First-principles data

Task: estimate the r²SCAN result for AgO8PdS2 (C2/m) (300 K).
Answer: isochoric volumetric heat capacity 2.18 MJ/(m³ K)